DFT results

## La7Ag8ZrO16 [#8]
r2SCAN results
unit cell volume (64 atoms): 1200 Å³

## TaNb3O10 [#6]
PBEsol results
volume of the unit cell: 194.1 Å³
number of atoms in the cell: 14
volume per atom: 13.86 Å³

## Ge3C [#115]
GFN1-xTB (tight binding) results
unit cell volume: 73.11 Å³
number of atoms in the cell: 4

## InGa3Se4 [#156]
r2SCAN+D4 results
unit cell volume (8 atoms): 206.8 Å³

## Fe7Co [#166]
r2SCAN results
unit cell volume (hexagonal axes): 278.1 Å³
number of atoms in the cell: 24

## SnO2 [#14]
r2SCAN+rVV10 results
cell volume (24 atoms): 285.1 Å³
volume per atom: 11.88 Å³

## Hf4MgGaN2 [#187]
mBEEF results
unit cell volume: 127.4 Å³
number of atoms in the cell: 8

## RbAlF4 [#127]
r2SCAN+rVV10 results
unit cell volume: 160.9 Å³
number of formula units Z: 2

## Cu [#227]
PBE results
conventional cell volume: 303.7 Å³
number of atoms in the cell: 24

## Bi2NpO6Cl [#164]
r2SCAN+rVV10 results
volume of the unit cell: 230.8 Å³
number of atoms in the cell: 10

## chalcopyrite LiInTe2
r2SCANh results
unit cell volume: 529.6 Å³
number of formula units Z: 4
volume per atom: 33.10 Å³

## Fe2AsBr [#187]
PBEsol results
cell volume: 66.31 Å³
number of atoms in the cell: 4

## MnFePdNi9 [P4mm]
PBEsol results
volume of the conventional unit cell: 132.0 Å³
number of atoms in the cell: 12

## La2V2Ge3 [#6]
r2SCAN results
volume of the conventional unit cell (63 atoms): 1360 Å³

## CSi3 [#156]
PBE results
cell volume: 119.3 Å³
number of atoms in the cell: 8

## rhombohedral K2Sn2O3
HSE06 results
volume of the conventional unit cell (hexagonal axes): 453.6 Å³
number of formula units Z: 3
volume per atom: 21.60 Å³